Simulation summary

We ran DFT (r2SCAN) on a neutral native platinum interstitial in TiPt3Si6 (P3m1) (30 atoms/cell) and found that its density of states within about 0.4 eV of the Fermi energy is 0.322 states/eV per atom. When MgRuO4 (Pnc2) (-0.8% (001) biaxial strain) is calculated with r2SCAN-L, the density of states within about 0.4 eV of the Fermi energy is 0.657 states/eV per atom, the ΔE vs. the undeformed cell is 1.022 meV/atom and the average in-plane stress (tensile positive) is -1.783 GPa. When a neutral indium antisite on the antimony site (4-fold site) in Ca2Pd4InSb3 (P-4m2) (30 atoms/cell) is calculated with rev-vdW-DF2, the density of states within about 0.4 eV of the Fermi energy is 0.495 states/eV per atom. We ran DFT (r2SCAN) on a silicon substitutional on aluminum in γ′-Pt3Al (1 out of 8) and found that its density of states within about 0.4 eV of the Fermi energy is 0.548 states/eV per atom. When Y3PdAg2 (C2/m) is calculated with WC, the density of states within about 0.4 eV of the Fermi energy is 0.732 states/eV per atom. We ran r2SCAN+rVV10 on Y2FeCoGe4 (P1) and found that its density of states within about 0.4 eV of the Fermi energy is 0.513 states/eV per atom. We ran vdW-DF2 on Fe4Co4Ni5 (I4/m) and found that its density of states within about 0.4 eV of the Fermi energy is 1.013 states/eV per atom, its spin polarization P close to the Fermi level is -52.28 % and its maximum site-projected spin moment is 2.611 μB. We ran optB88-vdW on Sc2HfZrN4 (P4/mmm) (superlattice with 2/2 periodicity) and found that its density of states within about 0.4 eV of the Fermi energy is 0.224 states/eV per atom. When Ti3RuCoCu (I4/mmm) (+1.5% (001) biaxial strain) is calculated with DFT (PBEsol), the density of states within about 0.4 eV of the Fermi energy is 0.941 states/eV per atom, the spin polarization P close to the Fermi level is 10.21 %, the maximum site-projected spin moment is 0.727 μB, the ΔE vs. the undeformed cell is 3.450 meV/atom and the average in-plane stress (tensile positive) is 3.012 GPa. When TiNbSi4 (C2/m) is calculated with r2SCAN+SOC, the density of states within about 0.4 eV of the Fermi energy is 0.384 states/eV per atom. When MgY2InO (P4/mmm) is calculated with hybrid DFT (HSE06), the density of states within about 0.4 eV of the Fermi energy is 0.411 states/eV per atom and the max. Γ phonon freq. (computed cell) is 375.6 cm^-1. When Fe5CoNi2 (P1) (two solute atoms near each other) is calculated with DFT (PBEsol), the density of states within about 0.4 eV of the Fermi energy is 1.027 states/eV per atom, the spin polarization P close to the Fermi level is -39.77 %, the total spin magnetic moment of the cell is 31.46 μB, the maximum site-projected spin moment is 2.583 μB and the pair association energy (negative favors association) is 0.073 eV. When TaWPd6 (Cmmm) is calculated with DFT-LDA, the density of states within about 0.4 eV of the Fermi energy is 0.516 states/eV per atom. When a sulfur substitutional on tellurium in AgAuTe (C2/m) (S doping level: 12.5%) is calculated with DFT (PBEsol), the density of states within about 0.4 eV of the Fermi energy is 0.212 states/eV per atom. When a neutral Se-on-Ge antisite in Cu2MnGeSe4 (I-42m) (32-atom cell) is calculated with DFT (r2SCAN), the density of states within about 0.4 eV of the Fermi energy is 0.132 states/eV per atom, the spin polarization P close to the Fermi level is 6.95 %, the total spin magnetic moment of the cell is 19.99 μB and the maximum site-projected spin moment is 4.380 μB. When a neutral missing silicon atom in ZrRu2Si2 (I4/mmm) (25 atoms/cell) is calculated with r2SCAN+D3(BJ)-ATM, the density of states within about 0.4 eV of the Fermi energy is 0.482 states/eV per atom. When a phosphorus substitutional on selenium (site 3 of 3) in WSe6ICl6 (P-1) (1 out of 12) is calculated with SOGGA, the density of states within about 0.4 eV of the Fermi energy is 0.531 states/eV per atom. We ran DFT (r2SCAN) on Hf substituting for Nb (site 3 of 6) in Nb2AsP (Cm) (8.33% Hf) and found that its density of states within about 0.4 eV of the Fermi energy is 0.369 states/eV per atom. We ran hybrid DFT (HSE06) on AuCu2GaS4 (Fmm2) and found that its density of states within about 0.4 eV of the Fermi energy is 0.454 states/eV per atom. When Sr2YScCu4Zn4 (C2/m) (with the lattice vectors of Sr2YScAu4Zn4) is calculated with DFT (r2SCAN), the density of states within about 0.4 eV of the Fermi energy is 0.727 states/eV per atom. When a neutral missing silver atom (4-fold site) in Sr2MgAg3Bi4 (P-4m2) (30 atoms/cell) is calculated with TASK, the density of states within about 0.4 eV of the Fermi energy is 0.133 states/eV per atom. We ran DFT (PBEsol) on a neutral missing nickel atom in Fe5PtPdNi (Pmm2) (32 atoms/cell) and found that its density of states within about 0.4 eV of the Fermi energy is 1.012 states/eV per atom, its spin polarization P close to the Fermi level is -42.99 %, its total spin magnetic moment of the cell is 59.08 μB and its maximum site-projected spin moment is 2.846 μB. When TiTaAl4 (I-4m2) is calculated with HSE12s, the density of states within about 0.4 eV of the Fermi energy is 0.391 states/eV per atom. We ran hybrid DFT (HSE06) on Ca2RhPt3 (R-3m) and found that its density of states within about 0.4 eV of the Fermi energy is 0.394 states/eV per atom. We ran vdW-DF2 on Y4ScP5 (I4/m) and found that its density of states within about 0.4 eV of the Fermi energy is 0.104 states/eV per atom. We ran DFT (PBEsol) on Ca2Ag8BiSb (P-4m2) and found that its density of states within about 0.4 eV of the Fermi energy is 0.332 states/eV per atom, its G_Hill is 27.37 GPa, its polycrystalline Young's modulus (Hill) is 73.85 GPa, its elastic constant C11 is 122.5 GPa, its elastic constant C12 is 54.60 GPa and its elastic constant C13 is 68.30 GPa. We ran optB88-vdW on TiCo (Pm-3m) and found that its density of states within about 0.4 eV of the Fermi energy is 1.237 states/eV per atom, its spin polarization P close to the Fermi level is 4.23 % and its maximum site-projected spin moment is 0.457 μB. We ran HISS on a neutral Ga vacancy (next to 2 Ga and 4 Zn) in Zn3Ga5 (R-3m) (32-atom cell) and found that its density of states within about 0.4 eV of the Fermi energy is 0.299 states/eV per atom. When dihafnium silicide (I4/mcm) is calculated with SOGGA11, the density of states within about 0.4 eV of the Fermi energy is 0.490 states/eV per atom. We ran DFT (r2SCAN) on Y3N2 (C2/m) and found that its density of states within about 0.4 eV of the Fermi energy is 0.356 states/eV per atom and its max. Γ phonon freq. (computed cell) is 466.2 cm^-1. When Ta3W3B4 (Cm) is calculated with DFT (PBEsol), the density of states within about 0.4 eV of the Fermi energy is 0.326 states/eV per atom.